Computed values

| Compound | Space group | Theory | Result |
|---|---|---|---|
| CrGeTe3 | R-3 | r²SCAN+rVV10 | phonon entropy at 50 K 29.5 J/(mol K); phonon entropy at 100 K 77.0 J/(mol K); phonon entropy at 200 K 147.5 J/(mol K); phonon entropy at 298 K 194.0 J/(mol K); phonon entropy at 600 K 279.0 J/(mol K); phonon entropy at 1000 K 342.0 J/(mol K) |
| ScAlRu2 | Fm-3m | r2SCAN | mean linear expansion coefficient α at 300 K 8.903 ppm/°C; Grüneisen constant γ at 300 K 1.828; heat capacity Cp at 300 K 95.60 J/(mol K); S(298.15 K) 118.08 J/(mol K) |